Computed values

crystal, symmetry, method, result
Zn7Sb2O12, C2/c, DFT (r2SCAN), 2p orbital population per O atom (occupied states) 5.2; barycentre of the filled part of the O 2p band referenced to the valence band edge Ev -3.43 eV
Ga2InCl7, "Pna21, No. 33", r²SCAN+rVV10, 5s orbital population per In atom (occupied states) 2.0; barycentre of the filled part of the In 5s band referenced to the valence band edge Ev -1.55 eV; 5p orbital population per In atom (occupied states) 0.7; 4s orbital population per Ga atom (occupied states) 0.9; barycentre of the filled part of the Ga 4s band referenced to the valence band edge Ev -8.61 eV; 4p orbital population per Ga atom (occupied states) 1.5
PtRh3Y2Ge4, "P-4m2, No. 115", DFT (r2SCAN), 4d orbital population per Y atom (occupied states) 2.0; normalized first moment of the occupied Y 4d projected density of states about EF -2.64 eV; 4d orbital population per Rh atom (occupied states) 8.4; normalized first moment of the occupied Rh 4d projected density of states about EF -2.96 eV; 5d orbital population per Pt atom (occupied states) 8.9; normalized first moment of the occupied Pt 5d projected density of states about EF -4.16 eV
NiPd6Zn, P4/mmm, DFT (r2SCAN), 3d orbital population per Ni atom (occupied states) 8.7; normalized first moment of the occupied Ni 3d projected density of states about EF -2.04 eV; 4d orbital population per Pd atom (occupied states) 9.4; normalized first moment of the occupied Pd 4d projected density of states about EF -2.77 eV; 3d orbital population per Zn atom (occupied states) 10; normalized first moment of the occupied Zn 3d projected density of states about EF -7.06 eV
Bi4Ti5, "I4/m, No. 87", DFT (r2SCAN), 3d orbital population per Ti atom (occupied states) 2.9; normalized first moment of the occupied Ti 3d projected density of states about EF -1.49 eV; 6s orbital population per Bi atom (occupied states) 1.7; normalized first moment of the occupied Bi 6s projected density of states about EF -11.05 eV; 6p orbital population per Bi atom (occupied states) 3.7; normalized first moment of the occupied Bi 6p projected density of states about EF -2.66 eV
elpasolite InNaK2F6, -, DFT (r2SCAN), 3p orbital population per K atom (occupied states) 6.0; barycentre of the filled part of the K 3p band referenced to the valence band edge Ev -9.69 eV; 5s orbital population per In atom (occupied states) 0.4; barycentre of the filled part of the In 5s band referenced to the valence band edge Ev -3.52 eV; 5p orbital population per In atom (occupied states) 0.5; barycentre of the filled part of the In 5p band referenced to the valence band edge Ev -1.93 eV
UO(P2O7), C2/m, r²SCAN+rVV10, 2p orbital population per O atom (occupied states) 4.7; barycentre of the filled part of the O 2p band referenced to the valence band edge Ev -3.16 eV
Sn4Pt2Fe, "R-3m, No. 166", DFT (r2SCAN), 5p orbital population per Sn atom (occupied states) 2.6; normalized first moment of the occupied Sn 5p projected density of states about EF -3.67 eV
Zr6AuIn, P4/mmm, DFT (r2SCAN), 4d orbital population per Zr atom (occupied states) 3.1; normalized first moment of the occupied Zr 4d projected density of states about EF -1.36 eV; 5d orbital population per Au atom (occupied states) 9.5; normalized first moment of the occupied Au 5d projected density of states about EF -4.87 eV; 5s orbital population per In atom (occupied states) 1.1; normalized first moment of the occupied In 5s projected density of states about EF -6.18 eV
Ag2BaSiSe4, "I222, No. 23", r²SCAN+rVV10, 4d orbital population per Ag atom (occupied states) 9.8; barycentre of the filled part of the Ag 4d band referenced to the valence band edge Ev -4.44 eV; 5p orbital population per Ba atom (occupied states) 6.0; barycentre of the filled part of the Ba 5p band referenced to the valence band edge Ev -13.81 eV; 3p orbital population per Si atom (occupied states) 2.3; 4p orbital population per Se atom (occupied states) 4.8
CoTlRbBr4, "P21/m, No. 11", r²SCAN+U+rVV10, 4p orbital population per Rb atom (occupied states) 6.0; barycentre of the filled part of the Rb 4p band referenced to the valence band edge Ev -9.36 eV; 6s orbital population per Tl atom (occupied states) 2.0; barycentre of the filled part of the Tl 6s band referenced to the valence band edge Ev -3.26 eV; 6p orbital population per Tl atom (occupied states) 0.8; 3d orbital population per Co atom (occupied states) 7.3
Zn2Ir2Th, "P4/mmm, No. 123", DFT (r2SCAN), 3d orbital population per Zn atom (occupied states) 10; normalized first moment of the occupied Zn 3d projected density of states about EF -7.51 eV
PdMg3Y3Ge2, "P-62m, No. 189", DFT (r2SCAN), 4p orbital population per Ge atom (occupied states) 3.6; normalized first moment of the occupied Ge 4p projected density of states about EF -2.28 eV
UTlTeO6, "Imma, No. 74", DFT (r2SCAN), 5f orbital population per U atom (occupied states) 2.6; barycentre of the filled part of the U 5f band referenced to the valence band edge Ev -2.07 eV; 5s orbital population per Te atom (occupied states) 0.6; barycentre of the filled part of the Te 5s band referenced to the valence band edge Ev -11.03 eV; 5p orbital population per Te atom (occupied states) 1.2; barycentre of the filled part of the Te 5p band referenced to the valence band edge Ev -7.11 eV
C28H24N2O4S4, "P-1, No. 2", r²SCAN+rVV10, 2p orbital population per N atom (occupied states) 3.0; barycentre of the filled part of the N 2p band referenced to the valence band edge Ev -5.47 eV; 3p orbital population per S atom (occupied states) 3.7; barycentre of the filled part of the S 3p band referenced to the valence band edge Ev -4.35 eV
TiHf3Si4, "Pm, No. 6", DFT (r2SCAN), 5d orbital population per Hf atom (occupied states) 3.4; normalized first moment of the occupied Hf 5d projected density of states about EF -2.77 eV; 3d orbital population per Ti atom (occupied states) 3.0; normalized first moment of the occupied Ti 3d projected density of states about EF -1.95 eV; 3p orbital population per Si atom (occupied states) 2.9; normalized first moment of the occupied Si 3p projected density of states about EF -4.11 eV